Calculations on rhombohedral cesium lead fluoride (CsPbF3) with DFT-r2SCAN yield a constant-volume heat capacity (Cv, 50 K) of 61.0 J/(mol K), a constant-volume heat capacity (Cv, 100 K) of 93.0 J/(mol K), a constant-volume heat capacity (Cv, 200 K) of 113.0 J/(mol K), a constant-volume heat capacity (Cv, 298 K) of 119.0 J/(mol K), a constant-volume heat capacity (Cv, 600 K) of 123.0 J/(mol K) and a constant-volume heat capacity (Cv, 1000 K) of 124.0 J/(mol K).
With DFT-r2SCAN, we obtain for SrPdAs [#109] an E above hull of 0.0 meV per atom, a cohesion energy of 4.00 eV/atom, a N(E_F) of 0.39 per eV per atom, an unrenormalized Sommerfeld coefficient γ_0 of 2.76 mJ/(mol K²) and a ρ_calc of 6.36 g/cc.
With DFT-r2SCAN, we obtain for Sc₃TiAs₄ [#65] an E above hull of 32 meV per atom, a cohesion energy of 4.96 eV/atom, a N(E_F) of 0.32 per eV per atom, an unrenormalized Sommerfeld coefficient γ_0 of 6.00 mJ/(mol K²) and a ρ_calc of 5.12 g/cc.
Calculations on Ti₆RuAs₂ [#189] with DFT-r2SCAN yield an E above hull of 105 meV per atom, a cohesion energy of 5.18 eV/atom, a N(E_F) of 0.88 per eV per atom, an unrenormalized Sommerfeld coefficient γ_0 of 18.72 mJ/(mol K²) and a ρ_calc of 6.19 g/cc.
Calculations on Co₃CuAl₂(110) [#99] (3.9 Å film) with PBEsol+DMFT yield a Sommerfeld coefficient γ of 82.80 mJ/(mol K²).
With DFT-r2SCAN, we obtain for CaAg2Ga6 [Immm] an E above hull of 101 meV per atom, a cohesion energy of 2.90 eV/atom, a N(E_F) of 0.37 per eV per atom, an unrenormalized Sommerfeld coefficient γ_0 of 7.74 mJ/(mol K²) and a ρ_calc of 6.25 g/cc.
With DFT-r2SCAN, we obtain for Y₃NiSn₇ [#38] an E above hull of 43 meV per atom, a cohesion energy of 4.15 eV/atom, a N(E_F) of 0.38 per eV per atom, an unrenormalized Sommerfeld coefficient γ_0 of 9.9 mJ/(mol K²), a ρ_calc of 7.13 g/cc and a heat of formation with spin-orbit effects included of -0.528 eV/atom.
With DFT-r2SCAN, we obtain for BaPtRhO₆ [#149] a constant-volume heat capacity (Cv, 50 K) of 36.9 J/(mol K), a constant-volume heat capacity (Cv, 100 K) of 75.6 J/(mol K), a constant-volume heat capacity (Cv, 200 K) of 136.8 J/(mol K), a constant-volume heat capacity (Cv, 298 K) of 172.8 J/(mol K), a constant-volume heat capacity (Cv, 600 K) of 208.8 J/(mol K) and a constant-volume heat capacity (Cv, 1000 K) of 218.7 J/(mol K).
Calculations on BaPtZn₄ [#51] with DFT-r2SCAN yield an E above hull of 71 meV per atom, a cohesion energy of 2.66 eV/atom, a N(E_F) of 0.49 per eV per atom, an unrenormalized Sommerfeld coefficient γ_0 of 6.90 mJ/(mol K²), a ρ_calc of 7.75 g/cc and a heat of formation with spin-orbit effects included of -0.381 eV/atom.
Calculations on half-Heusler ZrRuSb with PBEsol+DMFT yield a Sommerfeld coefficient γ of 10.167 mJ/(mol K²).
Calculations on LaHf₂NbC₂N₂ [#166] with r2SCAN, harmonic, at constant volume yield a r2SCAN harmonic phonon heat capacity at 298 K of 156.8 J/(mol K).
Calculations on Ni4Zn [I4/m] with DFT-r2SCAN yield an E above hull of 19 meV per atom, a cohesion energy of 4.10 eV/atom, a N(E_F) of 0.80 per eV per atom, an unrenormalized Sommerfeld coefficient γ_0 of 9.45 mJ/(mol K²) and a ρ_calc of 9.13 g/cc.
With DFT-r2SCAN, we obtain for AgAuTe [#216] an E above hull of 91 meV per atom, a cohesion energy of 2.86 eV/atom, a N(E_F) of 0.05 per eV per atom, an unrenormalized Sommerfeld coefficient γ_0 of 0.33 mJ/(mol K²), a ρ_calc of 10.02 g/cc and a heat of formation with spin-orbit effects included of -0.005 eV/atom.
Calculations on Ti₅Al₂C₃ [#166] with DFT-r2SCAN yield a vibrational entropy at 50 K of 4 J/(mol K), a vibrational entropy at 100 K of 28 J/(mol K), a vibrational entropy at 200 K of 100 J/(mol K), a vibrational entropy at 298 K of 168 J/(mol K), a vibrational entropy at 600 K of 316 J/(mol K) and a vibrational entropy at 1000 K of 438 J/(mol K).
Calculations on Ti₂Cr₂C₃ [#12] with DFT-r2SCAN yield an E above hull of 27 meV per atom, a cohesion energy of 6.13 eV/atom, a N(E_F) of 0.44 per eV per atom, an unrenormalized Sommerfeld coefficient γ_0 of 7.28 mJ/(mol K²) and a ρ_calc of 5.32 g/cc.
Calculations on K₂Pt(CN)₆ (potassium hexacyanoplatinate(IV)) [#162] with DFT-r2SCAN yield a vibrational entropy at 50 K of 60 J/(mol K), a vibrational entropy at 100 K of 142 J/(mol K), a vibrational entropy at 200 K of 278 J/(mol K), a vibrational entropy at 298 K of 380 J/(mol K), a vibrational entropy at 600 K of 588 J/(mol K) and a vibrational entropy at 1000 K of 756 J/(mol K).